DFT-r2SCAN run on La7ScAl8O24 (space group Pm-3m) finished: lanthanum 5d occupation number per atom = 1.1, mean energy of the filled lanthanum 5d states measured from the valence band edge = -2.76 eV, lanthanum 4f occupation number per atom = 0.2, mean energy of the filled lanthanum 4f states measured from the valence band edge = -1.72 eV, scandium 3d occupation number per atom = 1.1, mean energy of the filled scandium 3d states measured from the valence band edge = -2.22 eV
DFT-r2SCAN run on tetragonal InZn4Ba5 (space group P4/mmm) finished: barium 5p occupation number per atom = 6.0, occupied Ba 5p band center relative to the Fermi level = -14.09 eV, zinc 3d occupation number per atom = 10, occupied Zn 3d band center relative to the Fermi level = -7.23 eV, indium 5s occupation number per atom = 1.7, occupied In 5s band center relative to the Fermi level = -4.94 eV
DFT-r2SCAN run on orthorhombic TiCuLaBaO6 (space group Pmma) finished: copper 3d occupation number per atom = 8.9, mean energy of the filled copper 3d states measured from the valence band edge = -3.58 eV, titanium 3d occupation number per atom = 2.0, mean energy of the filled titanium 3d states measured from the valence band edge = -3.57 eV, oxygen 2p occupation number per atom = 5.0, mean energy of the filled oxygen 2p states measured from the valence band edge = -2.58 eV
r2SCAN+rVV10 run on orthorhombic C5H9GdN2O8 (space group C222_1) finished: gadolinium 4f occupation number per atom = 7.1, mean energy of the filled gadolinium 4f states measured from the valence band edge = -1.93 eV, carbon 2p occupation number per atom = 2.0, mean energy of the filled carbon 2p states measured from the valence band edge = -5.51 eV, oxygen 2p occupation number per atom = 4.7, mean energy of the filled oxygen 2p states measured from the valence band edge = -2.55 eV
DFT-r2SCAN run on tetragonal Sn3Pt4NiLa2 (space group P-4m2) finished: lanthanum 5d occupation number per atom = 2.1, occupied La 5d band center relative to the Fermi level = -2.49 eV, lanthanum 4f occupation number per atom = 0.2, occupied La 4f band center relative to the Fermi level = -1.83 eV, nickel 3d occupation number per atom = 8.9, occupied Ni 3d band center relative to the Fermi level = -1.10 eV
DFT-r2SCAN run on trigonal Cr2MgPbO8 (space group P-3m1) finished: lead 6s occupation number per atom = 1.9, mean energy of the filled lead 6s states measured from the valence band edge = -5.18 eV, lead 6p occupation number per atom = 0.7, mean energy of the filled lead 6p states measured from the valence band edge = -3.33 eV, chromium 3d occupation number per atom = 3.9, mean energy of the filled chromium 3d states measured from the valence band edge = -3.76 eV
DFT-r2SCAN run on orthorhombic ZnMgBaS3 (space group Cmcm) finished: barium 5p occupation number per atom = 6.0, mean energy of the filled barium 5p states measured from the valence band edge = -12.22 eV, zinc 3d occupation number per atom = 10, mean energy of the filled zinc 3d states measured from the valence band edge = -6.24 eV, sulfur 3p occupation number per atom = 5.4, mean energy of the filled sulfur 3p states measured from the valence band edge = -1.86 eV
DFT-r2SCAN run on Ba3Zn2NpO9 (space group P-3m1) finished: barium 5p occupation number per atom = 5.9, occupied Ba 5p band center relative to the Fermi level = -11.17 eV, zinc 3d occupation number per atom = 9.9, occupied Zn 3d band center relative to the Fermi level = -5.38 eV, neptunium 6d occupation number per atom = 1.9, occupied Np 6d band center relative to the Fermi level = -4.24 eV
DFT-r2SCAN run on orthorhombic Mg2LaCa3 (space group Pmc2_1) finished: lanthanum 5d occupation number per atom = 2.9, occupied La 5d band center relative to the Fermi level = -0.85 eV, lanthanum 4f occupation number per atom = 0.1, occupied La 4f band center relative to the Fermi level = -0.47 eV
DFT-r2SCAN run on orthorhombic AuAg2SbS4 (space group Pmn2_1) finished: silver 4d occupation number per atom = 9.8, mean energy of the filled silver 4d states measured from the valence band edge = -3.15 eV, gold 5d occupation number per atom = 9.6, mean energy of the filled gold 5d states measured from the valence band edge = -3.21 eV, antimony 5s occupation number per atom = 1.4, mean energy of the filled antimony 5s states measured from the valence band edge = -11.03 eV
r2SCAN+rVV10 run on NaGdSe2 (space group R-3m) finished: gadolinium 5d occupation number per atom = 1.8, gadolinium 4f occupation number per atom = 7.1, mean energy of the filled gadolinium 4f states measured from the valence band edge = -4.29 eV, selenium 4p occupation number per atom = 4.8, mean energy of the filled selenium 4p states measured from the valence band edge = -1.56 eV
r2SCAN+rVV10 run on C12H10CuN12 (space group P-1) finished: copper 3d occupation number per atom = 9.3, mean energy of the filled copper 3d states measured from the valence band edge = -2.19 eV, carbon 2p occupation number per atom = 2.4, mean energy of the filled carbon 2p states measured from the valence band edge = -5.38 eV, nitrogen 2p occupation number per atom = 3.8, mean energy of the filled nitrogen 2p states measured from the valence band edge = -4.23 eV
DFT-r2SCAN run on Y2PdPtGa4 (space group Amm2) finished: yttrium 4d occupation number per atom = 2.1, occupied Y 4d band center relative to the Fermi level = -2.61 eV, palladium 4d occupation number per atom = 9.2, occupied Pd 4d band center relative to the Fermi level = -3.56 eV, platinum 5d occupation number per atom = 8.9, occupied Pt 5d band center relative to the Fermi level = -3.68 eV
DFT-r2SCAN run on RuAsO4 (space group I41md) finished: oxygen 2p occupation number per atom = 4.8, occupied O 2p band center relative to the Fermi level = -5.50 eV
DFT-r2SCAN run on BeAlF5 (space group C2/c) finished: aluminum 3p occupation number per atom = 0.5, mean energy of the filled aluminum 3p states measured from the valence band edge = -3.50 eV, fluorine 2p occupation number per atom = 5.6, mean energy of the filled fluorine 2p states measured from the valence band edge = -1.91 eV
DFT-r2SCAN run on Ti2Co3Zn2 (space group R-3m) finished: titanium 3d occupation number per atom = 3.0, occupied Ti 3d band center relative to the Fermi level = -2.08 eV, cobalt 3d occupation number per atom = 8.0, occupied Co 3d band center relative to the Fermi level = -1.88 eV, zinc 3d occupation number per atom = 9.9, occupied Zn 3d band center relative to the Fermi level = -7.15 eV